compound, case, theory, average coefficient of linear thermal expansion between 300 K and 1600 K from MD simulations using a universal machine-learning potential [10⁻⁶/K]
monoclinic zinc tungstate, temperature: 1600, "PET-MAD, by classical dynamics", 13.1